compound  symmetry  functional  result
Ti$_{2}$TcO$_{6}$  C2/m  r²SCAN  unit cell volume (Z = 4) 421.6 Å³
LaY$_{2}$Ir$_{2}$PtZn$_{3}$  Amm2  r²SCAN  unit cell volume (Z = 2) 354.8 Å³
Pd3In  Pm-3m  r²SCAN  unit cell volume 64.26 Å³; number of formula units Z 1; volume per atom 16.07 Å³
lanthanum copper oxyselenide  P4/nmm  PBE  unit cell volume 146.9 Å³; number of formula units Z 2
BaY$_{2}$PtO$_{5}$  P4/mbm  r²SCAN  unit cell volume (Z = 2) 252.0 Å³
Ca$_{3}$La$_{3}$AsP$_{2}$S$_{3}$  Cm  HISS  unit cell volume 628.8 Å³; number of formula units Z 2
TiRhCu$_{2}$  P4/nmm  HSE06  unit cell volume 107.9 Å³; number of atoms in the cell 8; volume per atom 13.49 Å³
C$_{14}$H$_{26}$AuF$_{6}$N$_{10}$Ni$_{2}$O$_{4}$P  P-1  r2SCAN+rVV10  unit cell volume (64 atoms) 654.7 Å³; volume per atom 10.23 Å³
ordered MgSn$_{0.25}$Ge$_{0.75}$N$_{2}$  P1  HSE06  unit cell volume 195.0 Å³; number of atoms in the cell 16; volume per atom 12.19 Å³
RbMgAsCl$_{6}$  P312  BEEF-vdW  unit cell volume (Z = 1) 277.3 Å³
Ta5MoCo4  P4/mmm  EAM (force field)  unit cell volume 147.6 Å³; number of atoms in the cell 10
ReMo$_{2}$O$_{9}$  P-3m1  r²SCAN  unit cell volume 162.4 Å³; number of formula units Z 1; volume per atom 13.54 Å³